Computed values

## TeO₂(100) [P4₁2₁2] grown on InBO₃(10-14) [R-3c]
r2SCAN+rVV10 with HSE06 band edges results
valence band offset of the film with respect to the substrate: 0.735 eV
conduction band offset of the film with respect to the substrate: 0.101 eV

## AsCTi₂ [P6₃/mmc, No. 194]
r²SCAN results
net magnetic moment μ: 0.00 μB per atom

## Au₂BiSn [P3m1, No. 156]
LDA results
N(E) within ~0.4 eV of EF: 0.409 states/eV per atom

## AuLa₂Sn₂ [C2/m, No. 12]
r²SCAN results
density of states at the Fermi level with spin-orbit coupling: 0.40 per eV per atom

## CsSb₂Se₄ [P-1, No. 2]
r2SCAN+rVV10 results
net magnetic moment μ: 0.00 μB per atom

## AgC₂N₃ [P3₁21, No. 152]
r2SCAN and r2SCAN+rVV10 results
static dielectric constant: 7.8

## CuInSe₂(101) [I-42d] covered by CuGaSe₂(101) [I-42d]
r2SCAN+rVV10 results
work of separation W_sep: 1.17 J m⁻²
minimum distance across the interface: 2.42 Å
interface dipole: -0.12 eV

## Ca2IrB [R3m], C substituting for B, 1 in 13
BEEF-vdW results
remark: doubtful: it includes the strain energy of another functional's geometry
substitution energy: 1.45 eV